When Cs₃Rb₃MgF₈ (space group R-3m) is calculated with r²SCAN + SOC, the valence-band spin splitting is 0.00 meV, the linear-in-k valence-band spin-splitting parameter is 0.00 eV Å, the spin-splitting energy ΔE (CB) is 0.00 meV and the spin-splitting coefficient αCB is 0.00 eV Å.
When BaAg2SiSe2S2 (space group C2) is calculated with r²SCAN + SOC, the valence-band spin splitting is 0.00 meV, the linear-in-k valence-band spin-splitting parameter is 0.07 eV Å and the spin-splitting energy ΔE (CB) is 0.00 meV.
When TeSeO₄ (space group Cc) is calculated with r²SCAN + SOC, the valence-band spin splitting is 38 meV and the spin-splitting energy ΔE (CB) is 73 meV.
When La₉In₅S₂₁ (space group R3) is calculated with r²SCAN + SOC, the valence-band spin splitting is 7 meV, the linear-in-k valence-band spin-splitting parameter is 0.13 eV Å and the spin-splitting energy ΔE (CB) is 3 meV.
We ran r²SCAN + SOC on Rb₂AgMg₂F₇ (space group I4/mmm) and found that its valence-band spin splitting is 0.00 meV, its linear-in-k valence-band spin-splitting parameter is 0.00 eV Å, its spin-splitting energy ΔE (CB) is 0.00 meV and its spin-splitting coefficient αCB is 0.00 eV Å.
We ran r²SCAN + SOC on Lu₁₅ScO₂₄ (space group C2) and found that its valence-band spin splitting is 0.00 meV and its spin-splitting energy ΔE (CB) is 0.00 meV.
We ran r²SCAN + SOC on C23H19N3S2 (space group C2) and found that its valence-band spin splitting is 1 meV and its spin-splitting energy ΔE (CB) is 0.00 meV.
When PbCd₂Cl₆ (space group P-31m) is calculated with r²SCAN + SOC, the valence-band spin splitting is 0.00 meV, the linear-in-k valence-band spin-splitting parameter is 0.00 eV Å, the spin-splitting energy ΔE (CB) is 0.00 meV and the spin-splitting coefficient αCB is 0.00 eV Å.
We ran r²SCAN + SOC on SrYCuTe₂S (space group Cmcm) and found that its valence-band spin splitting is 0.00 meV, its linear-in-k valence-band spin-splitting parameter is 0.00 eV Å, its spin-splitting energy ΔE (CB) is 0.00 meV and its spin-splitting coefficient αCB is 0.00 eV Å.
When RbSnIO₆ (space group P6₃22) is calculated with r²SCAN + SOC, the valence-band spin splitting is 0.00 meV and the spin-splitting energy ΔE (CB) is 0.00 meV.
We ran r²SCAN + SOC on Na₃TeO₃F₃ (space group R3) and found that its valence-band spin splitting is 0.00 meV and its spin-splitting energy ΔE (CB) is 0.00 meV.
We ran r²SCAN + SOC on Rb₅TaS₄F₂ (space group Amm2) and found that its valence-band spin splitting is 0.00 meV, its spin-splitting energy ΔE (CB) is 5 meV and its spin-splitting coefficient αCB is 0.08 eV Å.
We ran r²SCAN + SOC on C₂₀H₂₄Cd₂Cl₄N₂O₄ (space group P-1) and found that its valence-band spin splitting is 0.00 meV, its linear-in-k valence-band spin-splitting parameter is 0.00 eV Å, its spin-splitting energy ΔE (CB) is 0.00 meV and its spin-splitting coefficient αCB is 0.00 eV Å.
When Rb₂BaPa₂O₇ (space group I4/mmm) is calculated with r²SCAN + SOC, the valence-band spin splitting is 0.00 meV, the linear-in-k valence-band spin-splitting parameter is 0.00 eV Å, the spin-splitting energy ΔE (CB) is 0.00 meV and the spin-splitting coefficient αCB is 0.00 eV Å.
When LiInGeO4 (space group Pnma) is calculated with r²SCAN + SOC, the valence-band spin splitting is 0.00 meV, the linear-in-k valence-band spin-splitting parameter is 0.00 eV Å, the spin-splitting energy ΔE (CB) is 0.00 meV and the spin-splitting coefficient αCB is 0.00 eV Å.
We ran r²SCAN + SOC on ZnMo₂O₇ (space group P2₁) and found that its valence-band spin splitting is 0.00 meV and its spin-splitting energy ΔE (CB) is 30 meV.